Calculated properties

Within hybrid DFT (HSE06), orthorhombic SnWO4 (+1.5% biaxial strain in the (001) plane, other dimensions held) is found to have a lowest Γ-point phonon frequency excluding acoustic modes (imaginary reported as negative) of -43.30 1/cm.
Within DFT (r2SCAN), monoclinic intermetallic Ba8CaAu4 [C2/m] is found to have a net magnetization of 0.06 μB per atom.
Within r²SCAN+rVV10, tetragonal cesium beryllium bromide (Cs3BeBr5) [I4/mcm] is found to have a Pugh's ratio B/G of 1.71, a longitudinal wave velocity of 2.58 km/s, a transverse acoustic velocity of 1.48 km/s, a Debye sound velocity v_D of 1.64 km/s, a Debye temp. of 148 K and a κ_min of 0.28 W m-1 K-1.
zirconium aluminum hafnium oxide glass (Zr0.48Al0.31Hf0.21O1.845) was studied in r²SCAN+rVV10 (remark: a learned potential made the glass; this method failed its lab check; its conductivities tend to be low), where its Allen-Feldman thermal conductivity at 300 K equals 0.947 W m-1 K-1 and its thermal diffusivity D at T = 300 K equals 0.380 mm²/s.
tetragonal Ni4La2GeP3 [P-4m2] was studied in DFT (r2SCAN), where its orbital-resolved DOS at E_F for La 5d (eV⁻¹ per La atom) equals 0.41, its orbital-resolved DOS at E_F for La 4f (eV⁻¹ per La atom) equals 0.091, its orbital-resolved DOS at E_F for Ni 3d (eV⁻¹ per Ni atom) equals 0.62, its orbital-resolved DOS at E_F for Ge 4s (eV⁻¹ per Ge atom) equals 0.092, its orbital-resolved DOS at E_F for Ge 4p (eV⁻¹ per Ge atom) equals 0.24 and its orbital-resolved DOS at E_F for P 3p (eV⁻¹ per P atom) equals 0.33.
orthorhombic nickel palladium neptunium oxide (Ni2PdNpO8) [Cmmm] was studied in r²SCAN+U, where its average Bader volume of Ni equals 8.1 Å^3, its average Bader volume of Pd equals 10.7 Å^3, its average Bader volume of Np equals 13.7 Å^3 and its average Bader volume of O equals 11.6 Å^3.
CsCl-type yttrium antimonide [Pm-3m] was studied in r²SCAN+rVV10, where its orbital-resolved DOS at E_F for Y 4d (eV⁻¹ per Y atom) equals 0.61, its orbital-resolved DOS at E_F for Sb 5s (eV⁻¹ per Sb atom) equals 0.013 and its orbital-resolved DOS at E_F for Sb 5p (eV⁻¹ per Sb atom) equals 0.34.
tetragonal strontium nickel palladium arsenide (Sr2Ni3PdAs4) [P-4m2] was studied in DFT (r2SCAN), where its B_0 equals 100 GPa.
Within DFT (r2SCAN), rhombohedral radium thorium molybdenum oxide (Ra4ThMo2O12) [R-3m] is found to have a formation energy per atom of -2.94 eV/atom.
Sc2Hf5Zr4 [C2/m] was studied in DFT (r2SCAN), where its real part ε_1 of the complex permittivity for 633 nm light equals -6.1 and its absorptive part ε_2 of the complex permittivity for 633 nm light equals 16.
Within DFT (r2SCAN), hexagonal Sc4C2BiSb [P-6m2] is found to have a bare plasma frequency ω_pl of 4.33 eV, a √⟨v_F²⟩ of 7.06 ×10⁵ m/s, a ρ_0λ product of 22.4 ×10⁻¹⁶ Ω m², a lowest free-carrier plasma energy of 0.80 eV, a Drude plasma energy (maximum over directions) of 5.27 eV and an electrical resistivity times electron mean free path (ρ·λ) for transport along the best axis of 15.4 ×10⁻¹⁶ Ω m².
Rb2MgZnCl6 [R-3m] was studied in r²SCAN+rVV10, where its energy spacing of the two uppermost valence bands equals 0.03 eV.
Within r²SCAN+rVV10 with HSE06 band edges, Sc on W's site in 2H-WSe2 [P63/mmc] (in the growth that favours it most) (remark: further charges may be stable) is found to have a midgap formation energy of 2.07 eV.
Within r²SCAN+rVV10, monoclinic strontium thorium iodide (SrThI6) [C2/c] is found to have an average volume per atom of 47.2 Å3/atom.
tetragonal strontium copper phosphide (Sr2Cu6P5) [I4/mmm] was studied in DFT (r2SCAN), where its superconducting gap parameter Δ equals 0.022 meV, its London penetration depth λ_L equals 76 nm, its superconducting coherence length equals 3800 nm, its electronic specific heat coefficient γ including electron-phonon enhancement equals 7.9 mJ/(K² mol of formula units), its total density of states at E_F (spin up + spin down) equals 0.19 per eV per atom and its unscreened plasma frequency equals 3.1 eV.
Within r²SCAN+rVV10, monoclinic PtN2Se2 [C2/m] is found to have a V_zz(N) of -11.4 ×10²¹ V/m², a η_Q(N) of 0.01, a N NQCC (absolute value) of 5.64 MHz, a maximum nitrogen nuclear quadrupole resonance (NQR) frequency of 4.24 MHz, a V_zz(Se) of -9.98 ×10²¹ V/m² and a η_Q(Se) of 0.02.
Within hybrid DFT (HSE06), rhombohedral vanadium disulfide [R-3m] is found to have a theoretical E_g of 0.00 eV.
rhombohedral Sc2SbTe [R-3m] was studied in r²SCAN+rVV10, where its ρ × λ (worst axis) equals 18.5 ×10⁻¹⁶ Ω m².
Within DFT (r2SCAN), cubic barium iridium tantalum oxide (Ba2IrTaO6) [Fm-3m] is found to have an average energy of the polar longitudinal-optic modes of 63 meV.
tetragonal intermetallic TaPt2 [I4/mmm] was studied in DFT (r2SCAN), where its d_NN(Pt–Pt) equals 2.73 Å and its shortest Ta–Pt distance equals 2.76 Å.
Within r²SCAN+rVV10, tetragonal lead tin selenide (PbSnSe2) [P4/mmm] is found to have a shortest Pb–Se distance of 3.03 Å and a shortest Sn–Se distance of 3.03 Å.
monoclinic Sn2HfS5Se [Cm] was studied in r²SCAN+rVV10, where its average volume per atom equals 23.5 Å3/atom.
Sr2Pt2GaSn3 [Cm] was studied in DFT (r2SCAN), where its volume-normalised absorption cross-section of a small spherical particle in water over 400–700 nm equals 18 μm²/μm³ and its volume-normalised absorption cross-section of a small spherical particle in water over 700–1350 nm equals 7.9 μm²/μm³.
Within GW (G0W0 from r²SCAN), trigonal Al2Cs2Sb2O7 [P-3m1] is found to have a theoretical E_g of 5.99 eV.